formula  space group  case  method  remark  result
Al3C2  P-3  -  r²SCAN  -  cell volume per atom 12.1 Å³ per atom
La2NiPt4Ga3  P-4m2  -  r²SCAN  -  Poisson ratio (ν) 0.39; ρ 11.6 g/cc; bulk modulus −V(∂P/∂V) 135 GPa
PuBrCl  P3m1  -  r2SCAN+rVV10  -  nearest-neighbour Pu–Cl distance 2.82 Å; nearest-neighbour Pu–Br distance 2.94 Å
TaV2C  Cmcm  -  r²SCAN  -  cell volume per atom 11.8 Å³ per atom
Ga2SeS2  I41md  T = 300 K  r2SCAN+rVV10  -  median mean free path Λ of thermal energy carriers 140 nm; κ-weighted median phonon speed 2.2 km/s; median lifetime of the phonons responsible for heat conduction 55 ps
NiTi3S6  P-31c  -  r²SCAN  -  unsigned quadrupole coupling constant (QCC) of S 6.54 MHz; highest pure quadrupole resonance frequency of sulfur 3.30 MHz
InS  Pnnm  -  Slack's formula on r2SCAN's elastic constants  -  lattice thermal conductivity at 300 K from the Slack model 3.2 W m⁻¹ K⁻¹
ordered Ti2Ga2.5Al0.5  P4/m  -  r²SCAN  -  electric field gradient V_zz at Ti 2.62 ×10²¹ V/m²; η of the EFG at Ti 0.80; unsigned quadrupole coupling constant (QCC) of Ti 15.6 MHz; highest pure quadrupole resonance frequency of titanium 3.12 MHz; electric field gradient V_zz at Al -2.33 ×10²¹ V/m²; η of the EFG at Al 0.00
L10 CdPt  -  -  HSE06  -  cell volume per atom 17.1 Å³ per atom
Cmcm Pd3Te2(021) on P63/mmc AuSn(10-10)  -  -  r2SCAN+rVV10  -  shortest interfacial contact distance 2.58 Å; contact potential across the interface 0.433 eV
4Ha-TaSe2  -  bismuth atom occupying a selenium lattice site (site 3 of 4), sublattice concentration 1/24  vdW-DF3-opt2  doubtful: it includes the strain energy of another functional's geometry  substitution energy 2.18 eV
La2Mn2O3Se2  I4/mmm  -  r²SCAN  -  magnetic moment 0.00 μ_B/atom
Mg3Y2Sc  P4/mmm  -  HSE06  -  cell volume per atom 26.3 Å³ per atom
Sc2RhAg  P4/mmm  -  r²SCAN  -  width of the energy range where the principal components of Re ε differ in sign 0.00 eV; mean interband ε″ (800–2500 nm) 23
CaRhN  P42/mmc  -  r²SCAN  -  enthalpy of formation -0.72 eV/atom
C8H8Br2CdN2S2  P-1  -  r2SCAN+rVV10  -  formation energy relative to the convex hull 222 meV/atom; crystal binding energy relative to isolated atoms 4.52 eV/atom; ρ 2.56 g/cc